Ni3Ag4 (I4/mmm) was studied in vdW-DF-C09 (remark: another spin order may be lower), where its total magnetic moment equals 1.00 μB per formula unit.

Within DFT-PBEsol, orthorhombic YCrO3 (remark: not the ground state) is found to have a total magnetic moment of 3.0 μB per formula unit.

Fr2SnBi2 (Cccm) was studied in r²SCAN+rVV10, where its total magnetic moment equals 0.00 μB per formula unit.

Rb2NiCl5 (I4mm) was studied in HISS, where its total magnetic moment equals 1.00 μB per formula unit.

Within r²SCAN+rVV10, Li2TeCl6 (P-31m) is found to have a total magnetic moment of 0.00 μB per formula unit.

Within DFT-r2SCAN, Mn3Fe4 (C2/m) (remark: another spin order may be lower) is found to have a total magnetic moment of 12.22 μB per formula unit.

AcAuTe (Pnma) was studied in DFT-r2SCAN, where its total magnetic moment equals 0.00 μB per formula unit.

Within r²SCAN+U, Pb2ThO4 (I4/mmm) is found to have a total magnetic moment of 0.00 μB per formula unit.

HoSe (I4/mmm) was studied in GAM, where its total magnetic moment equals 0.00 μB per formula unit.

Within DFT-PBEsol, Gd3SnN (Pm-3m) (remark: other calculations of this phase find no net moment) is found to have a total magnetic moment of 21.22 μB per formula unit.

MgZnNiPtS4 (P4/nmm) was studied in r²SCAN+rVV10 (remark: the magnetic order is undecided), where its total magnetic moment equals 0.82 μB per formula unit.

Within r²SCAN+U, scheelite-type ScVO4 (I4_1/a) is found to have a total magnetic moment of 0.00 μB per formula unit.

W2Si3As3S4 (P-3) was studied in r²SCAN+D4, where its total magnetic moment equals 0.00 μB per formula unit.

LaTiTaNbO8 (P2) was studied in MS2 (remark: another spin order may be lower), where its total magnetic moment equals 1.00 μB per formula unit.

Within r²SCAN+rVV10, Nd5SbTe4 (I4/m) (remark: 4f moments left out) is found to have a total magnetic moment of 0.00 μB per formula unit.

SrLaNiO4 (Cmcm) was studied in r²SCAN+U, where its total magnetic moment equals 1.00 μB per formula unit.